Computed values

* Ta8InTe in P4/nmm: r²SCAN+rVV10 unit cell volume 397.2 Å³, number of atoms in the cell 20